compound & symmetry & system & theory & remark & result \\
\hline
KTlPtF6 & P-31c & - & DFT (r2SCAN) & - & energy above hull 43 meV/atom; cohesive energy 3.62 eV/atom; density 5.56 g/cm³; formation energy with spin-orbit coupling -2.071 eV/atom \\
rhombohedral BaTiO$_{3}$(11$\bar{2}$0) grown on Cu$_{2}$ZnGeSe$_{4}$(001) & - & - & r2SCAN+rVV10 with HSE06 band edges & - & valence offset (film less substrate) -2.53 eV; conduction offset (film less substrate) 0.34 eV \\
PaBeCsSe$_{4}$ & P2$_{1}$/m, #11 & - & r2SCAN+rVV10 & - & mean Bader charge (Cs) 0.81 e; mean Bader charge (Be) 1.62 e; mean Bader charge (Pa) 2.18 e; mean Bader charge (Se) -1.15 e \\
Ti$_{2}$Hf$_{2}$CN$_{3}$ & P4mm, #99 & - & PET-OMat-S (machine-learned potential) & without LO-TO splitting & top optical phonon 666 cm⁻¹ \\
V3Co20B6 & Fm-3m & (100) surface, ending in 4 Co over 4 Co and VCo4B4 & DFT (r2SCAN) & - & work function 4.53 eV \\
FeVP$_{4}$O$_{14}$ & P1, #1 & - & r2SCAN+U & - & gap slope with pressure 39.6 meV/GPa; calculated gap slope with log volume -2.19 eV; calculated least direct gap slope with log volume -2.27 eV; log moment slope with log volume 0.02; hydrostatic bulk modulus 55.2 GPa \\
VHf$_{4}$O$_{8}$ & Pmmn, #59 & - & DFT (r2SCAN) & - & volume 12.2 Å³ per atom \\
InAgSeS & I2$_{1}$2$_{1}$2$_{1}$, #24 & - & r2SCAN+rVV10 & - & nearest neighbours (In–S) 2.49 Å; nearest neighbours (Ag–S) 2.52 Å; nearest neighbours (In–Se) 2.58 Å \\
Ti2AlO5 & Cmcm & (001) surface, 4.8 Å film & DFT (PBEsol) & - & density of states within about 0.2 eV of the Fermi level 0.580 states/eV per atom \\
AlBiSe$_{3}$ & Ama2, #40 & - & r2SCAN and r2SCAN+rVV10 & - & largest Pockels coefficient 3.56 pm/V; largest n3r 65.8 pm/V; largest n3r over the permittivity along the field 7.47 pm/V \\
Au$_{3}$AgBa$_{2}$Sb$_{4}$ & P$\bar{4}$m2, #115 & - & r2SCAN+rVV10 & - & states at the Fermi level per eV per atom of its element (Ba 5d) 0.25; states at the Fermi level per eV per atom of its element (Ag 4d) 0.089; states at the Fermi level per eV per atom of its element (Au 5d) 0.16; states at the Fermi level per eV per atom of its element (Sb 5s) 0.035; states at the Fermi level per eV per atom of its element (Sb 5p) 0.57 \\
Cu$_{2}$Rb$_{2}$Cl$_{5}$ & Ima2, #46 & - & r2SCAN+rVV10 & - & net moment 0.07 μB per atom \\
Pt$_{2}$PdFeO$_{6}$ & Cmmm, #65 & - & r2SCAN+U & - & highest phonon frequency 742 cm-1; highest longitudinal phonon frequency at gamma 723 cm-1; mean phonon frequency 393 cm-1; Debye temperature of the mean phonon frequency 754 K; widest phonon gap 0 cm-1; zero point energy 73.1 meV/atom \\
BaGe$_{7}$P$_{12}$ & R$\bar{3}$, #148 & - & DFT (r2SCAN) & - & rms displacement along one axis at 0 K (Ba) 0.049 Å; rms displacement along one axis at 0 K (Ge) 0.041 Å; rms displacement along one axis at 0 K (P) 0.050 Å \\
In$_{6}$LaBa$_{5}$ & Immm, #71 & - & DFT (r2SCAN) & - & nearest neighbours (In–In) 3.26 Å; nearest neighbours (La–In) 3.32 Å; nearest neighbours (Ba–In) 3.52 Å \\
GaAsSe$_{4}$ & P$\bar{4}$2c, #112 & - & DFT (LDA) & doubtful: it relaxed to a cell whose proportions differ from the given one's by over 8% & hole mass (harmonic mean over directions) 0.527 m_e \\